Computed values

[r²SCAN+rVV10] TlKFr₂Cl₆ (Fm3̄m, no. 225): highest NQR transition frequency for Cl = 12.1 MHz
[r2SCAN meta-GGA] Zn₆RhNiSr₂ (Fm3̄m, no. 225): highest NQR transition frequency for Zn = 10.7 MHz
[r²SCAN+rVV10] Rb2PdSnBr6 (Fm-3m): highest NQR transition frequency for Br = 135 MHz
[r²SCAN+rVV10] Cs2AgLuBr6 (Fm-3m): highest NQR transition frequency for Br = 56.0 MHz